DFT results

monoclinic sodium thulium bromide (Na₃TmBr₆) (space group C2)
functional: r2SCAN+rVV10
E(VB) − E(VB−1): 0.01 eV

orthorhombic ZnAlON (space group Pca2₁)
functional: DFT-r2SCAN
remark: signs depend on the cell's orientation
Pockels tensor component r33 (electronic part): 1.05 pm/V
Pockels tensor component r23 (electronic part): -0.03 pm/V
Pockels tensor component r13 (electronic part): 0.10 pm/V
Pockels tensor component r42 (electronic part): -0.03 pm/V
Pockels tensor component r51 (electronic part): 0.10 pm/V

tetragonal magnesium mercury cadmium sulfide (MgHg₂CdS₄) (space group I-42m)
functional: DFT-r2SCAN
one-dimensional root-mean-square displacement of mercury at 0 K: 4.8 pm
one-dimensional root-mean-square displacement of mercury at 300 K: 17.7 pm

cubic Ta-Ag-Au compound Ta₆AgAu (space group Pm-3)
functional: SG4
calculated bandgap: 0.00 eV

NaLiCdSnS3Se (space group P1)
functional: WC
remark: doubtful
harmonic mean of the directional hole effective masses: 1.874 m_e

trigonal SnWSe₂Te₂ (space group P3m1)
functional: rVV10
heat of formation: -0.05 eV atom⁻¹

NiAlW2O8 (space group P1)
functional: r2SCAN+U
bulk modulus: 205 GPa

tetragonal Ca₂CuFeO₃S (space group P4/nmm)
functional: DFT-r2SCAN
bulk modulus: 109 GPa